formula, space group, case, theory, remark, result
CdRbBrCl₂, "P4/mmm, No. 123", -, r2SCAN+rVV10, -, calculated band gap 2.10 eV
Sr₆Ge₂NS, "P2₁/c, No. 14", -, r2SCAN+rVV10, -, "resistivity × MFP, worst axis 155 ×10⁻¹⁶ Ω m²; degree of spin polarization of the current -97 %"
BiCdAsO₅, "P1̄, No. 2", -, DFT-LDA, "doubtful: the k-points may have missed a band edge, or a crossing of bands", calculated band gap 3.04 eV
Ga₂Zn₂YSr, "P3̄m1, No. 164", -, DFT (PBEsol), -, DOS within ~0.2 eV of E_F 0.390 states/eV per atom; isotropic shear modulus μ (Hill approximation) 41.84 GPa; polycrystalline Young's modulus (Hill) 100.9 GPa; stiffness matrix element C11 145.6 GPa; stiffness matrix element C12 24.51 GPa; stiffness matrix element C13 29.93 GPa
Zn₅Pd, "Pmmn, No. 59", -, r2SCAN meta-GGA, -, heat of formation -0.23 eV/atom
HoMg2S3, P-3m1, (10-11) surface, r2SCAN+rVV10, -, specific surface energy 0.87 J/m2
Ni₆Pr₁₂Ge, "Im3̄, No. 204", -, PBEsol with the coupling to phonons, -, Sommerfeld constant γ 90.36 mJ/(mol K²)
MgCuO₂, "Cmme, No. 67", -, r2SCAN meta-GGA, -, bulk elastic modulus 161 GPa
bixbyite In2O3, Ia-3, -, r2SCAN meta-GGA, -, heat capacity per unit mass at 300 K 0.362 J/(g K)
LiCd2GaO4, I-4, -, r2SCAN meta-GGA, -, calculated band gap 1.53 eV
Bi₄Te₃Se₃, "R3m, No. 160", electron transport, HSE06 + spin-orbit coupling, -, Seebeck coefficient S at T = 300 K and doping concentration 1e+18 cm⁻³ -222 μV/K; Seebeck coefficient S at T = 300 K and doping concentration 1e+19 cm⁻³ -165 μV/K; Seebeck coefficient S at T = 300 K and doping concentration 1e+20 cm⁻³ -44 μV/K
CsBrCl₂, "R3̄m, No. 166", -, SevenNet-l3i5 (machine-learned potential), -, stiffness matrix element C44 1.20 GPa; maximum phonon frequency at Γ (simulation cell) 252.1 cm-1; ν_VRH 0.376
Zn₂Pd₃Ca₃, "Cmcm, No. 63", -, r2SCAN meta-GGA, -, R at λ = 450 nm 47 %; R at λ = 550 nm 60 %; R at λ = 633 nm 65 %; R at λ = 650 nm 66 %
ZrCs₂Cl₆, "P3̄m1, No. 164", "uniaxial [11̄00] strain of +1.5%, laterally clamped", r2SCAN meta-GGA, -, softest optical mode frequency at q = 0 (negative if unstable) 41.93 cm-1
PtAgIrNb, "Pmmm, No. 47", at the lattice parameters of NbIrRhPt, vdW-DF3-opt2, -, DOS within ~0.2 eV of E_F 1.079 states/eV per atom; mean magnitude of the group velocity on the Fermi surface 2.907 10⁵ m/s
RuBiSrO₆, "P3̄1c, No. 163", -, r2SCAN meta-GGA, -, hull distance 18 meV/atom; cohesive energy (E_coh) 4.62 eV/atom; calculated density 6.10 g cm⁻³; formation energy E_f calculated with spin–orbit coupling (SOC) -1.521 eV/atom
GaAs, -, zinc–silicon defect pair (Zn_Ga–Si_Ga), HSE06 hybrid DFT, -, "pairing energy (Fermi energy at the valence band edge, isolated defects minus complex) 0.31 eV; pairing energy (Fermi energy at mid-gap, isolated defects minus complex) 0.31 eV; pairing energy (Fermi energy at the conduction band edge, isolated defects minus complex) 0.31 eV; pairing energy (neutral defects, isolated defects minus complex) 1.66 eV"
VMg₂Br₆, "C2/m, No. 12", -, r2SCAN+U+rVV10, -, number of electrons in occupied 3d states per V atom 3.7; V 3d-band center vs. VBM (occupied states) -0.70 eV; number of electrons in occupied 4p states per Br atom 5.6; Br 4p-band center vs. VBM (occupied states) -2.97 eV
baddeleyite-type TaON, -, at T = 300 K, r2SCAN meta-GGA, -, "lattice thermal conductivity along the a axis 24 W/m·K; κ_L,b 25 W/m·K; c-axis lattice thermal conductivity 24 W/m·K"
Pd6Au2Al, P42/mnm, -, r2SCAN meta-GGA, -, calculated density 12.75 g cm⁻³; E_hull (compound itself excluded from the hull) 32 meV/atom; cohesive energy (E_coh) 4.21 eV/atom; DOS(E_F) 0.46 per eV per atom
Ga₂Ir₂Ti, "Pmmn, No. 59", -, r2SCAN meta-GGA, -, "bare intraband plasma frequency ħω_p 3.65 eV; minimum principal-axis bare plasma energy ħω_p,min 2.84 eV; ħω of the lowest plasmon 14.82 eV; solar absorptance of an opaque sample 46 %; visible light transmission (VLT) through a 10 nm film 21 %; width of the hyperbolic frequency range 0.00 eV"
Sr₂OI₂, "Ibam, No. 72", electron transport, r2SCAN + spin-orbit coupling, -, Seebeck coefficient S at T = 300 K and doping concentration 1e+18 cm⁻³ -410 μV/K; Seebeck coefficient S at T = 300 K and doping concentration 1e+19 cm⁻³ -219 μV/K; Seebeck coefficient S at T = 300 K and doping concentration 1e+20 cm⁻³ -71 μV/K
Ga₂Ru₂Mg, "P4/mbm, No. 127", "(110) facet, half a layer of Mg termination above Ru", r2SCAN meta-GGA, -, outward relaxation of surface Mg atoms relative to the slab center -0.12 Å
magnetoplumbite-type Fe₁₂SrO₁₉, -, -, r2SCAN+U, -, effective density of states in the valence band at 300 K 1.7e+20 cm^-3; energy offset ΔE to the next same-spin valence band 0.00 eV; energy distance to the opposite-spin VBM 0.30 eV